r²SCAN+rVV10 run on CaGa6Te10 (C2) finished: maximum acousto-optical figure of merit n⁶p²/(ρv³) for longitudinal sound waves = 360.50 10⁻¹⁵ s³/kg, maximum n⁷p²/(ρv) for Brillouin scattering = 3695 10⁻⁹ m² s/kg, dn_avg/dP = 93.05 10⁻³ per GPa, highest photoelastic stress coefficient = 42.15 per TPa
r²SCAN+rVV10 run on CuMg2GaS4 (I-42m) finished: maximum acousto-optical figure of merit n⁶p²/(ρv³) for longitudinal sound waves = 1.79 10⁻¹⁵ s³/kg, maximum n⁷p²/(ρv) for Brillouin scattering = 139 10⁻⁹ m² s/kg, dn_avg/dP = 0.94 10⁻³ per GPa, highest photoelastic stress coefficient = 19.86 per TPa
r²SCAN+rVV10 run on ZnIn2SnO6 (R3) finished: maximum acousto-optical figure of merit n⁶p²/(ρv³) for longitudinal sound waves = 2.75 10⁻¹⁵ s³/kg, maximum n⁷p²/(ρv) for Brillouin scattering = 84.5 10⁻⁹ m² s/kg, dn_avg/dP = -3.31 10⁻³ per GPa, highest photoelastic stress coefficient = 4.30 per TPa
r²SCAN+rVV10 run on HfO2 (P42/nmc) finished: maximum acousto-optical figure of merit n⁶p²/(ρv³) for longitudinal sound waves = 1.20 10⁻¹⁵ s³/kg, maximum n⁷p²/(ρv) for Brillouin scattering = 69.0 10⁻⁹ m² s/kg, dn_avg/dP = 1.14 10⁻³ per GPa, highest photoelastic stress coefficient = 3.89 per TPa